DFT results

FeSbO$_4$ [Cmmm] by r²SCAN+U => vibrational entropy (50 K) 3.6 J/(mol K), vibrational entropy (100 K) 19.2 J/(mol K), vibrational entropy (200 K) 60.6 J/(mol K), vibrational entropy (298 K) 99.0 J/(mol K), vibrational entropy (600 K) 187.2 J/(mol K), vibrational entropy (1000 K) 259.2 J/(mol K)
Y2PtSi2 [P4/mbm] by DFT-r2SCAN => energy above hull 58 meV/atom, cohesive energy 5.73 eV/atom, states at Fermi level 0.34 per eV per atom, unenhanced Sommerfeld coefficient 4.00 mJ/(mol K²), density 7.44 g/cm³, formation energy with spin-orbit coupling -1.073 eV/atom